HSE06+D3 predicts that SeS<sub>3</sub> in P1, No. 1 has a cell volume V of 117.4 Å³ and a number of atoms in the cell of 4.
PBEsol predicts that alpha-B<sub>2</sub>O<sub>3</sub> has a cell volume V of 136.7 Å³ and a number of formula units Z of 3.
r²SCAN+rVV10 predicts that RbK₂PaS₄ in P2/m, No. 10 has a cell volume V of 235.4 Å³ and a number of formula units Z of 1.
optB86b-vdW gives (SF<sub>3</sub>)(BF<sub>4</sub>) in F23, No. 196 a cell volume V (Z = 16) of 2857 Å³.
PBE gives LaPtZnGa intermetallic in R3m, No. 160 a cell volume V (hexagonal axes) of 262.5 Å³, a number of atoms in the cell of 12 and a volume per atom of 21.87 Å³.
r2SCAN gives K<sub>2</sub>BrCl in P4/mmm, No. 123 a cell volume V (4 atoms) of 135.0 Å³.
LDA gives HoPt<sub>2</sub> intermetallic in Fd-3m, No. 227 a cell volume V (Z = 8) of 423.4 Å³.
r²SCAN+U predicts that SrLa<sub>2</sub>CoO<sub>6</sub> (strontium lanthanum cobalt oxide) in Cmcm, No. 63 has a cell volume V (40 atoms) of 625.6 Å³ and a volume per atom of 15.64 Å³.
PBE gives Ni2Hf3Ta2O13 in Pmm2 a cell volume V (20 atoms) of 285.0 Å³.
PBEsol gives CaMg5Se6 in Cm a cell volume V of 658.0 Å³ and a number of atoms in the cell of 24.
PBEsol predicts that NaLiZnO<sub>2</sub> (sodium lithium zinc oxide) in P3m1, No. 156 has a cell volume V of 54.00 Å³, a number of atoms in the cell of 5 and a volume per atom of 10.80 Å³.
r²SCAN+D3(BJ) gives ScInS<sub>3</sub> (scandium indium sulfide) in P2<sub>1</sub>/m, No. 11 a cell volume V (10 atoms) of 244.4 Å³ and a volume per atom of 24.44 Å³.
r²SCAN+SOC predicts that Mg2AuSn in P4/mmm has a cell volume V of 81.73 Å³, a number of atoms in the cell of 4 and a volume per atom of 20.43 Å³.
r²SCAN+SOC predicts that Pd<sub>4</sub>AuIn intermetallic in C2/m, No. 12 has a cell volume V of 192.0 Å³, a number of formula units Z of 2 and a volume per atom of 16.00 Å³.
optB88-vdW predicts that Pb<sub>4</sub>SSe<sub>2</sub>Te in P2/m, No. 10 has a cell volume V of 249.0 Å³ and a number of formula units Z of 1.
GFN1-xTB (tight binding) gives AlB<sub>5</sub>P<sub>6</sub> in Cm, No. 8 a cell volume V (Z = 2) of 322.9 Å³.